Crystal; Space group; System; Theory; Result
RbCrV2O7; P2/c; -; r2SCAN+U; "mean on-site force constant Φ_ii of Rb 37 N/m; mean on-site force constant Φ_ii of Cr 354 N/m; mean on-site force constant Φ_ii of V 621 N/m; mean on-site force constant Φ_ii of O 255 N/m"
Sr5CaAg2; Immm; -; DFT-r2SCAN; average volume per atom 43.2 Å3/atom
Sr₂Au₃ZnSn₄; P4̄m2, tetragonal; -; DFT-r2SCAN; total DOS at the Fermi energy calculated with SOC 0.34 per eV per atom
Hf4CN3; R-3m; compare: mixture; DFT-PBEsol; "V_0 (PBEsol) 11.63 Å3/atom; formation energy calculated with the PBEsol functional -1.686 eV/atom"
Hf₂Pt₂AlSb; I4̄2d, tetragonal; -; HSE06 + spin-orbit coupling; "undoped electrical conductivity over relaxation time along the a axis at 600 K 4.3e-05 ×10¹⁸ per Ω m s; undoped electrical conductivity over relaxation time along the a axis at 900 K 0.0047 ×10¹⁸ per Ω m s; undoped electrical conductivity over relaxation time along the c axis at 600 K 3.6e-05 ×10¹⁸ per Ω m s; undoped electrical conductivity over relaxation time along the c axis at 900 K 0.0039 ×10¹⁸ per Ω m s"
NaCe₂(PO₄)₃; Cc, monoclinic; -; DFT-r2SCAN; "Ce 5d orbital occupancy per atom 1.3; centre of gravity of the occupied Ce 5d states with respect to the top of the valence band -3.71 eV; Ce 4f orbital occupancy per atom 0.8; centre of gravity of the occupied Ce 4f states with respect to the top of the valence band -1.62 eV; P 3p orbital occupancy per atom 1.0; centre of gravity of the occupied P 3p states with respect to the top of the valence band -4.88 eV"
Zr₃FeRh₂; P4/mmm, tetragonal; -; r2SCAN + spin-orbit coupling; spin magnetization μ₀M 0.11 T
LiInMo₃O₈; P3m1, trigonal; point defect Hᵢ, in the growth that favours it most; r2SCAN with HSE06 band edges; "E_form at the VBM (q = +1) -0.18 eV; E_form at the VBM (q = 0) 1.02 eV; E_form at the VBM (q = -1) 3.38 eV"